DFT results

At the r2SCAN level, orthorhombic LaPtZn (space group Pnma) shows a width of the hyperbolic frequency range of 0.00 eV and a mean interband ε″ (800–2500 nm) of 40.
At the r2SCAN level, MgRh3 (space group I4/mmm) shows a width of the hyperbolic frequency range of 0.00 eV and a mean interband ε″ (800–2500 nm) of 66.
According to r2SCAN, tetragonal InGa8 (space group I4/mmm) has a width of the hyperbolic frequency range of 0.00 eV and a mean interband ε″ (800–2500 nm) of 57.
According to r2SCAN, orthorhombic Sc6PdZn5 (space group Cmmm) has a width of the hyperbolic frequency range of 0.00 eV and a mean interband ε″ (800–2500 nm) of 21.
According to r2SCAN, orthorhombic CaMg2Au6 (space group Immm) has a width of the hyperbolic frequency range of 0.00 eV and a mean interband ε″ (800–2500 nm) of 32.
According to r2SCAN, tetragonal Pd12Bi3Te (space group P4/mmm) has a width of the hyperbolic frequency range of 0.00 eV and a mean interband ε″ (800–2500 nm) of 31.
According to r2SCAN, orthorhombic ZrPd6Zn5 (space group Cmmm) has a width of the hyperbolic frequency range of 0.00 eV and a mean interband ε″ (800–2500 nm) of 30.
According to r2SCAN, RuRh4Pd (space group P4/mmm) has a width of the hyperbolic frequency range of 0.00 eV and a mean interband ε″ (800–2500 nm) of 90.
According to r2SCAN, FeNi9Ge2 (space group P4/mmm) has a width of the hyperbolic frequency range of 0.00 eV and a mean interband ε″ (800–2500 nm) of 67.
At the r2SCAN level, trigonal BaLaPt2Zn2 (space group P-3m1) shows a width of the hyperbolic frequency range of 0.00 eV and a mean interband ε″ (800–2500 nm) of 27.
At the r2SCAN level, tetragonal HfTaNb2 (space group P4/mmm) shows a width of the hyperbolic frequency range of 0.00 eV and a mean interband ε″ (800–2500 nm) of 33.
At the r2SCAN level, rhombohedral CaAg4ZnGa2 (space group R-3m) shows a width of the hyperbolic frequency range of 0.00 eV and a mean interband ε″ (800–2500 nm) of 37.
At the r2SCAN level, monoclinic Sr3Pt2Ge4 (space group C2/m) shows a width of the hyperbolic frequency range of 0.00 eV and a mean interband ε″ (800–2500 nm) of 26.
At the r2SCAN level, tetragonal MgIn2Al (space group I-4m2) shows a width of the hyperbolic frequency range of 0.00 eV and a mean interband ε″ (800–2500 nm) of 76.
At the r2SCAN level, tetragonal Y2AuZn3Ga4 (space group P-4m2) shows a width of the hyperbolic frequency range of 0.00 eV and a mean interband ε″ (800–2500 nm) of 34.
At the r2SCAN level, tetragonal Y2Ir4CuGa3 (space group P-4m2) shows a width of the hyperbolic frequency range of 0.00 eV and a mean interband ε″ (800–2500 nm) of 37.
At the r2SCAN level, tetragonal YScInGa (space group P4mm) shows a width of the hyperbolic frequency range of 0.00 eV and a mean interband ε″ (800–2500 nm) of 32.
According to r2SCAN+rVV10, tetragonal Ba2Pt4BiSb3 (space group P-4m2) has a width of the hyperbolic frequency range of 0.00 eV and a mean interband ε″ (800–2500 nm) of 28.
According to r2SCAN, orthorhombic Mg4PdGa2 (space group Cmmm) has a width of the hyperbolic frequency range of 0.00 eV and a mean interband ε″ (800–2500 nm) of 38.
According to r2SCAN, orthorhombic Ba4Cu3Au (space group Pmm2) has a width of the hyperbolic frequency range of 0.00 eV and a mean interband ε″ (800–2500 nm) of 26.
According to r2SCAN, tetragonal Sr2MgIn8 (space group P4/mmm) has a width of the hyperbolic frequency range of 0.00 eV and a mean interband ε″ (800–2500 nm) of 59.
According to r2SCAN, orthorhombic SrLa2Pd4Ge4 (space group Immm) has a width of the hyperbolic frequency range of 0.00 eV and a mean interband ε″ (800–2500 nm) of 33.
According to r2SCAN, monoclinic YMg5Pt6 (space group P2/m) has a width of the hyperbolic frequency range of 0.00 eV and a mean interband ε″ (800–2500 nm) of 35.
At the r2SCAN level, tetragonal CaMnIn5 (space group P4/mmm) shows a width of the hyperbolic frequency range of 0.00 eV and a mean interband ε″ (800–2500 nm) of 47.